First-principles data

Fm-3m Pd(100) on F-43m AlSb(100) / r2SCAN+rVV10 with HSE06 band edges (remark: this method failed a lab check: a barrier's change between two metals on one substrate) / Schottky barrier Φ<sub>n</sub>: 1.10 eV / Schottky barrier Φ<sub>p</sub>: 0.457 eV
CsTlO2 in R-3m, -2.25% biaxial strain in the (0001) plane, other dimensions held / DFT-r2SCAN / lowest zone-center optical phonon frequency (negative if imaginary): 55.45 cm⁻¹ / mean electronic dielectric constant ε<sub>∞</sub>: 5.002 / isotropically averaged refractive index n(λ → ∞): 2.237
LiCrW<sub>2</sub>O<sub>8</sub> in No. 15, at T = 600 K / r2SCAN+U / heat-carrier mean free path (median): 14 nm / median phonon group velocity (heat-carrying modes): 2.8 km s⁻¹ / median heat-carrier lifetime: 4.4 ps
CaF<sub>2</sub>(111) (Fm-3m) covered by Mo<sub>2</sub>N(101) (I4<sub>1</sub>/amd) / r2SCAN+rVV10 with HSE06 band edges (remark: this method failed a lab check: a barrier's change between two metals on one substrate) / Schottky barrier Φ<sub>n</sub>: 2.39 eV / Schottky barrier Φ<sub>p</sub>: 7.10 eV
BiN<sub>2</sub>F<sub>3</sub> in No. 11, CB electrons / HSE06 + SOC / maximum S²σ/τ at 300 K: 23 ×10¹⁰ W/(m K² s) / maximum S²σ/τ at 600 K: 36 ×10¹⁰ W/(m K² s) / maximum S²σ/τ at 900 K: 41 ×10¹⁰ W/(m K² s)
Rb<sub>2</sub>WSCl<sub>5</sub> in No. 107 / r2SCAN+U+rVV10 / convex hull distance ΔE<sub>hull</sub>: 41 meV per atom / theoretical density: 3.87 g/cm³
ordered Mg<sub>0.75</sub>Zn<sub>0.25</sub>O in No. 166 / HSE12 / calculated direct band gap: 5.756 eV
ZnO (zinc monoxide) in No. 186, native O interstitial / r2SCAN with HSE06 band edges / structural relaxation energy after a defect of charge +1 captures an electron: 0.27 eV / average phonon energy ⟨ħω⟩ for electron trapping at a defect of charge +1: 80 meV / classical energy barrier to non-radiative electron capture by the defect in charge state +1: 1.54 eV / PL band maximum ħω_max for radiative capture of a CBM electron in charge state +1: 1.29 eV / emission bandwidth at 300 K for electron capture by a center of charge +1: 0.36 eV
film of ZnAl<sub>2</sub>Se<sub>4</sub>(001) (I-4) on Cu<sub>2</sub>CdGeSe<sub>4</sub>(001) (I-42m) / r2SCAN+rVV10 / ideal work of separation: 1.08 J m-2 / shortest interatomic distance across the interface: 2.35 angstrom / interface dipole: 1.50 eV
Sn4Hg2SeS2Te3 in Pm / DFT-HSE06 / 50th-percentile optical transition energy: 2.814 eV / mixing enthalpy with respect to Pm Sn<sub>4</sub>Hg<sub>2</sub>S<sub>3</sub>Te<sub>3</sub> and Pm Sn<sub>4</sub>Hg<sub>2</sub>Se<sub>3</sub>Te<sub>3</sub>: 2.743 meV per atom
La2RhAgAu in P21/m / DFT-r2SCAN / calculated electronic band gap: 0.00 eV
ScMgInSn in Pmmm / DFT-r2SCAN / product of resistivity and electron mean free path along the least favourable axis: 13.1 ×10⁻¹⁶ Ω m²
MgNbRuGa in F-43m / DFT-r2SCAN / r2SCAN gap without SOC: 0.68 eV
Rb<sub>2</sub>CdNiCl<sub>6</sub> in No. 166 / r2SCAN+U+rVV10 / Cl 3p electron count per atom (filled states): 5.7 / mean energy of the filled chlorine 3p states measured from the valence band edge: -1.62 eV
CuInSiTe<sub>4</sub> in No. 82, free holes / r2SCAN + SOC (remark: The undoped crystal's own electrons and holes change the coefficient by 10 μV/K or more up to 10¹⁸ per cm³ at 900 K, and the second set's often at heavier doping and lower temperature too. Those values hang on the gap, and on giving electrons and holes the same relaxation time. r2SCAN usually makes a gap too narrow. HSE06 gives these bands a gap of 1.51 eV) / maximum S²σ/τ at 300 K: 10 ×10¹⁰ W/(m K² s) / maximum S²σ/τ at 600 K: 29 ×10¹⁰ W/(m K² s) / maximum S²σ/τ at 900 K: 43 ×10¹⁰ W/(m K² s)
KBeP in Pnma / DFT-r2SCAN / average volume per atom: 22.6 Å3/atom